The (100) surface of Mg3WRh4 in I4/mmm (6.5 Å film) was studied in DFT-HSE06, where its calculated band gap equals 0.00 eV. Within DFT-r2SCAN, monoclinic Gd4TiO4Se4 in C2/m, No. 12 is found to have a mean-field transition temperature T_MF of 11 K and a Weiss temperature of -19 K. orthorhombic ordered InAs0.25P0.75 in Amm2, No. 38 (absolute temperature 300 K) was studied in r2SCAN+rVV10, where its lattice thermal conductivity equals 34 W/mK, its isotopically pure lattice thermal conductivity equals 34 W/mK, its polycrystalline lattice thermal conductivity (100 nm grain size) equals 8.7 W/mK, its phononic thermal diffusivity equals 23 mm²/s, its C_V per unit volume equals 1.45 MJ/(m³ K) and its heat-capacity-weighted anharmonic phonon linewidth as a percentage of frequency equals 0.59. tetragonal HfNi8 in I4/mmm, No. 139 was studied in DFT-r2SCAN, where its net spin magnetisation including spin-orbit coupling equals 3.32 μB per formula unit. tetragonal ScNbCu in P4/nmm, No. 129 was studied in DFT-r2SCAN, where its small-sphere absorption in water over the 400–700 nm range equals 13 μm²/μm³ and its small-sphere absorption in water over the 700–1350 nm range equals 5.6 μm²/μm³. amorphous As28Se21S51 was studied in r2SCAN with HSE06's shift (remark: a learned potential made the glass), where its RI at 1550 nm equals 2.445. Within r2SCAN+rVV10, monoclinic Cs3Pr2PmS6 in C2/m, No. 12 is found to have a m_e* along b of 0.47 m₀, an effective mass of electrons along the crystallographic a axis of 0.47 m₀ and an effective mass of electrons along the ab-plane normal of 0.61 m₀. RbAuTe in P63/mmc was studied in r2SCAN+rVV10, where its optical reflectivity R at 450 nm equals 25 %, its optical reflectivity R at 550 nm equals 23 %, its optical reflectivity R at 633 nm equals 22 % and its optical reflectivity R at 650 nm equals 22 %. Within DFT-r2SCAN, tetragonal PaPu4O10 in I4/m, No. 87 is found to have a net spin moment of 1.13 μB/atom. monoclinic ThU4O10 in C2, No. 5 was studied in r2SCAN+U, where its CBM effective mass equals 18.00 m₀. monoclinic Sr2GeF8 in C2/m, No. 12 was studied in DFT-PBEsol (remark: doubtful), where its hole effective mass (harmonic mean over directions) equals 2.514 m₀. monoclinic Na6ZnSn2 in C2/m, No. 12 was studied in DFT-r2SCAN, where its shear modulus equals 10.7 GPa, its modulus of elasticity equals 26.8 GPa, its Poisson ratio equals 0.25, its density equals 2.90 g cm⁻³, its incompressibility K equals 17.4 GPa and its universal anisotropic index equals 2.1. Within r2SCAN+rVV10 shifted to the HSE06 gap, rhombohedral RbAuI2 in R-3m, No. 166 is found to have a refractive index perpendicular to the c axis at 589 nm of 1.62 and a real part of the refractive index for E ∥ c at 589 nm of 1.93. I4/mcm Ta2Ni(211) on Fm-3m Pd(100) was studied in r2SCAN+rVV10, where its ideal work of separation (W_sep) equals 5.72 J/m^2, its shortest interatomic distance across the interface equals 2.51 Å and its ΔΦ (Ta2Ni relative to Pd) equals -0.896 eV. A vacancy on the zinc sublattice in rhombohedral KZn2(BO3)Cl2 in R32, No. 155 was studied in r2SCAN with HSE06 band edges (remark: further charges may be stable), where its zero-phonon line (ZPL) for electron capture at q = -1 equals 2.90 eV, its d_FC (electron capture, initial charge state -1) equals 1.91 eV, its mean phonon energy ħω for electron capture at q = -1 equals 51 meV, its classical CC-diagram barrier to nonradiative electron trapping by a defect of charge -1 equals 0.13 eV, its peak emission energy E_em for electron capture at charge -1 (if radiative) equals 0.98 eV and its emission FWHM at 300 K for electron capture in charge state -1 equals 0.84 eV. Within DFT-r2SCAN, orthorhombic Nb12PdGa3 in Pmmm, No. 47 is found to have a free-carrier plasma frequency of 2.89 eV, a root-mean-square Fermi velocity of 2.03 ×10⁵ m/s, a bulk resistivity × electron mean free path of 13.3 ×10⁻¹⁶ Ω m², a lowest plasma frequency ω_p of 2.37 eV, a maximum plasma energy ħω_p of 3.22 eV and a product of resistivity and electron mean free path along the most favourable axis of 11.0 ×10⁻¹⁶ Ω m². Within DFT-r2SCAN, rhombohedral Li4ThU3Se8 in R-3m, No. 166 is found to have a first-neighbor distance r(Li–Se) of 2.85 Å, a first-neighbor distance r(Th–Se) of 2.94 Å and a first-neighbor distance r(U–Se) of 2.94 Å. Within DFT-r2SCAN, tetragonal Ti2RuNi2Si5 in P4/mmm, No. 123 is found to have an average volume per atom of 12.7 A^3/atom. Within DFT-r2SCAN, W4MoCr5 in P4/mmm is found to have a mean imaginary part of the interband dielectric function from 800 to 2500 nm of 49. Within r2SCAN with HSE06 band edges, S vacancy in Ag2MgSiSe3S in Cm is found to have a transition level ε(+2/0) measured from the VBM of 0.40 eV, a transition level ε(+2/0) measured down from the CBM of 1.50 eV, a transition level ε(0/-1) measured from the VBM of 1.59 eV and a transition level ε(0/-1) measured down from the CBM of 0.31 eV. Within r2SCAN+rVV10, AgCu2PS4(110) with a PtCoO2(01-12) overlayer (remark: this method failed a lab check: work of separation) is found to have an ideal work of separation (W_sep) of 0.73 J/m^2. A randomly substituted solid solution of Mo0.85Hf0.15Se2 in R3m, No. 160 was studied in r2SCAN+rVV10, where its ΔE_mix equals 42.3 meV per atom, its regular-solution coefficient of the mixing energy equals 0.994 eV per shared site, its net spin magnetization equals 0.03 μB/atom, its density equals 6.99 g cm⁻³ and its (V − V_Vegard)/V_Vegard equals -0.9 %. Within r2SCAN+rVV10 with HSE06 band edges, carbon replacing nitrogen in hexagonal antiperovskite Ba3SbN in P63/mmc, No. 194 is found to have a N_unpaired (q = +2) of 1, a N_unpaired (q = +1) of 0.00, a N_unpaired (q = 0) of 1 and a N_unpaired (q = -1) of 0.00. Within DFT-r2SCAN, SrAg2SiSe4 in Ama2 is found to have a density of 5.40 g cm⁻³, a formation energy with respect to competing phases of -3 meV per atom and an E_coh of 3.66 eV per atom.